Computed values

DFT (r2SCAN) predicts that CaAg<sub>2</sub>Au<sub>2</sub> (I4/mmm) has a colour CIELAB (L*) of 84, a colour CIELAB (a*) of -6, a colour CIELAB (b*) of 8 and a colour CIELAB (C*) of 11.
DFT (r2SCAN) gives Sc<sub>4</sub>Pd<sub>3</sub>Ge (R-3m) a colour CIELAB (L*) of 67, a colour CIELAB (a*) of 7, a colour CIELAB (b*) of 7 and a colour CIELAB (C*) of 9.
DFT (r2SCAN) gives CaAuGa (P-6m2) a colour CIELAB (L*) of 81, a colour CIELAB (a*) of 14, a colour CIELAB (b*) of 3 and a colour CIELAB (C*) of 14.
DFT (r2SCAN) gives HfIrZn<sub>11</sub> (C2/m) a colour CIELAB (L*) of 79, a colour CIELAB (a*) of 3, a colour CIELAB (b*) of 3 and a colour CIELAB (C*) of 4.
DFT (r2SCAN) gives Mg<sub>3</sub>AgIn<sub>12</sub> (P4/mmm) a colour CIELAB (L*) of 96, a colour CIELAB (a*) of 0.00, a colour CIELAB (b*) of 0.00 and a colour CIELAB (C*) of 0.00.
DFT (r2SCAN) gives Ir2InB2 (I4/mmm) a colour CIELAB (L*) of 72, a colour CIELAB (a*) of -1, a colour CIELAB (b*) of 0.00 and a colour CIELAB (C*) of 1.
DFT (r2SCAN) predicts that Ba<sub>2</sub>Au<sub>2</sub>In (P4/mbm) has a colour CIELAB (L*) of 73, a colour CIELAB (a*) of -1, a colour CIELAB (b*) of 2 and a colour CIELAB (C*) of 2.
DFT (r2SCAN) predicts that Zr6NbZn (Fmmm) has a colour CIELAB (L*) of 82, a colour CIELAB (a*) of 1, a colour CIELAB (b*) of 3 and a colour CIELAB (C*) of 3.